[r2SCAN] CsRb(BH4)2 (R-3m, #166): volume = 15.1 Å³/atom
[r2SCAN+U] weberite Na2MnCrF7: mean electron effective mass = 20.00 m_e
[r2SCAN] ScMgCo4B4 (P4/mmm): permittivity at 633 nm (ε1) = 1.2, permittivity at 633 nm (ε2) = 21
[r2SCAN with HSE06's shift] glassy 23.7La2O3-47.3ZrO2-15.3Y2O3-13.7Ta2O5 (mol%) (remark: a learned potential made the glass): calculated Tauc gap = 5.180 eV, refractive index at 633 nm = 2.080
[r2SCAN+rVV10] Ca2SnBi (P4/mmm): formation energy = -0.77 eV/atom
[PBEsol] Y6P3Te2S (C2/m, #12): formation energy = -1.72 eV/atom
[r2SCAN] BaSr3O8 (Pmm2, #25), +2.25% shear strain between [001] and [100]: median energy of the optical transitions = 9.927 eV, energy relative to the unstrained cell = 1.053 meV/atom, shear stress = 0.809 GPa
[r2SCAN] Ca2LaPd9 (R-3m, #166): states at the Fermi level per eV per atom of its element (Ca 3d) = 0.087, states at the Fermi level per eV per atom of its element (La 5d) = 0.28, states at the Fermi level per eV per atom of its element (La 4f) = 0.027, states at the Fermi level per eV per atom of its element (Pd 4d) = 0.63